Computed values

1. zircon-type ScVO4 (I41/amd): DFT (r2SCAN) depth of the self-trapped electron's level 1.03 eV, electron self-trapping energy 0.17 eV
2. Na2ZrNbSi2O8(PO4) (Cc): DFT (r2SCAN) depth of the self-trapped electron's level 1.93 eV, electron self-trapping energy 0.93 eV, depth of the level of an electron self-trapped on Nb 1.93 eV